Lu2SSe2 (Immm)
functional: PBEsol
theoretical smallest direct gap: 1.246 eV